Simulation summary

compound	space group	case	experiment	method	result
IrCo₅Pt₂	Amm2, No. 38	-	-	PBEsol+DMFT	electronic heat capacity coefficient γ 135.52 mJ/(mol K²)
Ca₂Pd₂In	C2/c, No. 15	-	-	r²SCAN, quasi-harmonic to first order, at constant pressure, with the electrons' part, if any	heat capacity at constant pressure at 300 K by r2SCAN 124.5 J/(mol K)
Fe2O3	C2/c	element: Fe	Fe2O3 (R-3c): standard entropy = 87.4 J/(mol K) (from free-energy function at 298.15 K); Fe2O3 (haematite, R-3c): heat capacity = 103.85 J/(mol K) (298 K)	harmonic phonons (r²SCAN+U, with PBEsol+U's Born charges)	ratio of the lowest phonon gap's upper edge to its lower (1 if there is no gap) by r2SCAN+U 1.03; zero-point energy by r2SCAN+U 68.1 meV per atom; vibrational entropy at 298 K by r2SCAN+U 89.0 J/(mol K); harmonic heat capacity at 298 K by r2SCAN+U 94.5 J/(mol K); mean frequency of Fe's vibrations by r2SCAN+U 257 cm⁻¹; mean force constant of Fe by r2SCAN+U 279 N/m
AgSn₂TeSe₂	Cmc2₁, No. 36	-	-	r²SCAN+rVV10	energy above hull 116 meV/atom; cohesive energy 3.23 eV/atom; states at Fermi level 0.41 per eV per atom; unenhanced Sommerfeld coefficient 5.76 mJ/(mol K²); density 6.18 g/cm³; formation energy with spin-orbit coupling -0.227 eV/atom
Gd₂Nb₃Ge₄	Pnma, No. 62	-	-	r2SCAN meta-GGA	energy above hull 0.0 meV/atom; cohesive energy 5.54 eV/atom; states at Fermi level 0.34 per eV per atom; unenhanced Sommerfeld coefficient 7.20 mJ/(mol K²); density 8.53 g/cm³
Y₃CuGa₃	C2/m, No. 12	-	-	r2SCAN meta-GGA	energy above hull 15 meV/atom; cohesive energy 4.21 eV/atom; states at Fermi level 0.45 per eV per atom; unenhanced Sommerfeld coefficient 7.49 mJ/(mol K²); density 5.89 g/cm³
LaRh₂Sn₂	I4/mmm, No. 139	-	-	r2SCAN meta-GGA	energy above hull 60 meV/atom; cohesive energy 5.02 eV/atom; states at Fermi level 0.61 per eV per atom; unenhanced Sommerfeld coefficient 7.20 mJ/(mol K²); density 8.73 g/cm³; formation energy with spin-orbit coupling -0.753 eV/atom
InBiSe2	R3m	-	-	PET-OMAD-S (machine-learned potential)	lowest optical phonon at the zone centre (negative if imaginary) 49.67 cm⁻¹; mean linear thermal expansion coefficient at 300 K 19.92 10⁻⁶/K; mean Grüneisen parameter at 300 K 1.479; heat capacity at constant pressure at 300 K 100.80 J/(mol K); entropy at 298.15 K 202.08 J/(mol K)